DFT results

SrH$_{2}$PbO$_{2}$BrCl [Cm] / LAK / CBM effective mass 0.81 m_e
Na$_{2}$VO(SO$_{4}$)$_{2}$ [P2$_{1}$2$_{1}$2$_{1}$] / r²SCAN+U / CBM effective mass 14.00 m_e
Ruddlesden–Popper K$_{2}$SrTa$_{2}$O$_{7}$ / HLE17 / CBM effective mass 0.50 m_e
Ge$_{2}$O$_{3}$ [Pnma] / rev-vdW-DF2 / CBM effective mass 0.87 m_e
RaNiIO$_{6}$ [P312] / r²SCAN / CBM effective mass 3.00 m_e
Li$_{2}$ScGaS$_{4}$ [I-4] / AM05 / CBM effective mass 0.79 m_e
RbBa$_{2}$VF$_{8}$ [P2/m] / r²SCAN+U / CBM effective mass 15.00 m_e
Ba$_{2}$SrCaTe$_{4}$ [P2/m] / r²SCAN+rVV10 / CBM effective mass 0.40 m_e
Tl3WF6 [C2/m] / r²SCAN+U / CBM effective mass 0.60 m_e
Na$_{2}$SrPbBr$_{6}$ [R3] / GGA-PBEsol / CBM effective mass 1.12 m_e
Au$_{3}$NbTe$_{4}$ [P-43m] / r²SCAN+rVV10 / CBM effective mass 1.20 m_e
Rb$_{3}$U$_{2}$NpSe$_{6}$ [C2/m] / r²SCAN+rVV10 / CBM effective mass 0.59 m_e